First-principles data

formula; symmetry; functional; result
orthorhombic CuGeO3; -; r2SCAN+U; "EFG V_zz (Cu) -13.4 ×10²¹ V/m²; quadrupole asymmetry parameter for copper 0.16; Cu quadrupolar coupling magnitude 71.3 MHz; highest ν_NQR(Cu) 35.8 MHz; EFG V_zz (Ge) -4.15 ×10²¹ V/m²; quadrupole asymmetry parameter for germanium 0.15"
CaCoZn2Ga; P4/mmm; r2SCAN meta-GGA; "EFG V_zz (Ca) -0.13 ×10²¹ V/m²; quadrupole asymmetry parameter for calcium 0.00; Ca quadrupolar coupling magnitude 0.128 MHz; highest ν_NQR(Ca) 0.027 MHz; EFG V_zz (Co) 0.37 ×10²¹ V/m²; quadrupole asymmetry parameter for cobalt 0.00"
KTlAgCl3; P21/m; r2SCAN+rVV10; "EFG V_zz (Ag) -2.80 ×10²¹ V/m²; quadrupole asymmetry parameter for silver 0.25"
La6RuPd2; P21/c; r2SCAN meta-GGA; "EFG V_zz (Ru) -1.79 ×10²¹ V/m²; quadrupole asymmetry parameter for ruthenium 0.98; Ru quadrupolar coupling magnitude 19.9 MHz; highest ν_NQR(Ru) 5.29 MHz; EFG V_zz (Pd) -8.15 ×10²¹ V/m²; quadrupole asymmetry parameter for palladium 0.51"